DFT (r2SCAN) run on La₂CoOsAl₄ intermetallic (P2₁/m) finished: net moment = 0.00 μB/formula unit
r2SCANh run on Li₂PoS₃ (C2/c) finished: net moment = 0.00 μB/formula unit
DFT (r2SCAN) run on Hf₉TiOs₃Si (hafnium titanium osmium silicide) (P6₃/mmc) finished: net moment = 0.00 μB/formula unit
r2SCAN-L run on Zr₂Cr₂CN₃ (Imm2) (remark: another spin order may be lower) finished: net moment = 1.58 μB/formula unit